r2SCAN gives Ti₂Pd₃Au₄ (space group C2/m, monoclinic) a unit cell volume of 287.2 Å³ and a number of formula units Z of 2.